{"compound": "hafnium pentatelluride", "space_group": "Cmcm", "method": "r2SCAN+D4", "E_exf [meV/Å^2]": 13.3, "exfoliation energy without dispersion correction [meV/Å^2]": 3.94}
{"compound": "2H-molybdenum disulfide", "method": "r2SCAN+rVV10", "E_exf [meV/Å^2]": 22.8}
{"compound": "FeOBr", "space_group": "Pmmn", "method": "r2SCAN+U+rVV10", "E_exf [meV/Å^2]": 16.0, "E_exfoliation [meV per atom]": 34, "ionisation energy of the monolayer [eV]": 6.89, "monolayer electron affinity [eV]": 5.21}
{"compound": "IrTe2", "space_group": "P-3m1", "method": "r2SCAN+rVV10", "E_exf [meV/Å^2]": 47.7, "exfoliation energy without dispersion correction [meV/Å^2]": 26.93}
{"compound": "Co(PF6)2", "space_group": "P-1", "method": "r2SCAN+U+rVV10", "E_exf [meV/Å^2]": 14.7, "E_exfoliation [meV per atom]": 21, "ionisation energy of the monolayer [eV]": 9.82, "monolayer electron affinity [eV]": 5.69}
{"compound": "germanium monosulfide", "space_group": "P3m1", "method": "r2SCAN+rVV10", "E_exf [meV/Å^2]": 16.1, "E_exfoliation [meV per atom]": 84, "work function difference ΔΦ between the two faces of the monolayer [eV]": 0.53, "geometric thickness of one layer (without vdW radii) [Å]": 1.34}
{"compound": "bismuth disulfide", "space_group": "C2/m", "method": "r2SCAN+D4", "E_exf [meV/Å^2]": 26.0, "exfoliation energy without dispersion correction [meV/Å^2]": 13.05}
{"compound": "TaNi2Te2", "space_group": "Pnma", "method": "r2SCAN+rVV10", "E_exf [meV/Å^2]": 22.5, "exfoliation energy without dispersion correction [meV/Å^2]": 4.18}
{"compound": "Sn2TeSe3", "space_group": "Pmn21", "method": "r2SCAN+rVV10", "E_exf [meV/Å^2]": 17.7, "E_exfoliation [meV per atom]": 78, "work function difference ΔΦ between the two faces of the monolayer [eV]": 0.25}
{"compound": "TiTe5", "space_group": "Cmcm", "method": "r2SCAN+rVV10", "E_exf [meV/Å^2]": 17.5}
{"compound": "C4H2CuN2O2", "space_group": "C2/c", "method": "r2SCAN+rVV10", "E_exf [meV/Å^2]": 11.6, "E_exfoliation [meV per atom]": 16, "exfoliation energy E_exf referenced to a more stable stacking sequence [meV/Å^2]": 11.8, "ionisation energy of the monolayer [eV]": 6.25}